Computed values

## Ba3YTe4 (Cmmm)
r²SCAN+rVV10 results
E_hull: 52 meV/atom
E_coh: 4.56 eV per atom
D(EF): 0.31 per eV per atom
unenhanced Sommerfeld coefficient γ: 5.84 mJ/(mol K²)
calculated density: 5.43 g/cm^3
formation energy E_f calculated with spin–orbit coupling (SOC): -1.921 eV per atom

## La5Ag2Al (I4/mcm)
r2SCAN meta-GGA results
E_hull: 36 meV/atom
E_coh: 3.85 eV per atom
D(EF): 1.04 per eV per atom
unenhanced Sommerfeld coefficient γ: 19.60 mJ/(mol K²)
calculated density: 6.40 g/cm^3

## Mn2RuRh (P4/mmm)
r2SCAN meta-GGA results
E_hull: 27 meV/atom
E_coh: 4.81 eV per atom
D(EF): 0.59 per eV per atom
unenhanced Sommerfeld coefficient γ: 5.56 mJ/(mol K²)
calculated density: 9.55 g/cm^3

## Sc2TaAl9 (P4/mmm)
r2SCAN meta-GGA results
E_hull: 57 meV/atom
E_coh: 4.41 eV per atom
D(EF): 0.38 per eV per atom
unenhanced Sommerfeld coefficient γ: 10.8 mJ/(mol K²)
calculated density: 4.29 g/cm^3
formation energy E_f calculated with spin–orbit coupling (SOC): -0.385 eV per atom